tetragonal Co₆GaSn [P4/mmm]
functional: DFT-r2SCAN
lattice mismatch strain on InP(001) (best symmetry-preserving match): 2.6 %
minimum matching area on InP(001) within 2% lattice mismatch: 175 Å²
in-plane strain for the best simple symmetry-conserving match to (001)-oriented InP: 2.6 %
strain ε at the optimal simple lattice match with InP(001): 2.6 %